Calculated properties

crystal	symmetry	functional	result
Al3B2P3Sb2	R3m	PBEsol	cell volume V (hexagonal axes) 584.7 Å³; number of atoms in the cell 30
LiVO2	I41/amd	r²SCAN+U	unit-cell volume (Z = 4) 140.5 Å³; volume per atom 8.780 Å³
TaNbW2Se6Te2	P3m1	r²SCAN+rVV10	cell volume V 542.6 Å³; number of formula units Z 2
InAl2Sb3	Imm2	r2SCAN	cell volume V 374.5 Å³; number of formula units Z 2; volume per atom 31.21 Å³
C5H6NO3P	Pna21	r²SCAN+rVV10	volume of the unit cell 609.3 Å³; number of atoms in the cell 64
ZnInSnCl5	C2/c	r²SCAN+rVV10	unit cell volume (Z = 4) 939.2 Å³; volume per atom 29.35 Å³
TiNb2Mn	Immm	LDA	volume of the conventional unit cell 120.6 Å³; number of formula units Z 2; volume per atom 15.07 Å³
hexagonal Ni2In	P63/mmc	SevenNet-l3i5 (machine-learned potential)	unit cell volume (6 atoms) 84.16 Å³; volume per atom 14.03 Å³
PtNi3Al4	R3	MACE-MPA-0 (machine-learned potential)	unit-cell volume (hexagonal axes, Z = 3) 312.1 Å³; volume per atom 13.01 Å³
bcc Au	-	PET-OMAD-S (machine-learned potential)	conventional cell volume (2 atoms) 33.96 Å³
As2Te2S	R3m	PBE+D3(BJ)	conventional cell volume (hexagonal axes) 361.1 Å³; number of formula units Z 3; volume per atom 24.07 Å³
rocksalt ZrC	Fm-3m	LDA	unit cell volume 100.4 Å³; number of atoms in the cell 8; volume per atom 12.55 Å³
AlB5As6	Amm2	GFN1-xTB (tight binding)	conventional cell volume 418.3 Å³; number of formula units Z 2; volume per atom 17.43 Å³
Ba2LaZn2TaO8	P4/mmm	r2SCAN	cell volume (14 atoms) 192.8 Å³; volume per atom 13.77 Å³
BiCo8O4(PO4)3F4	P1	r²SCAN+U	volume of the unit cell (Z = 1) 374.4 Å³
AlPt2Cu5	C2/m	EAM (force field)	unit cell volume (Z = 2) 198.9 Å³; volume per atom 12.43 Å³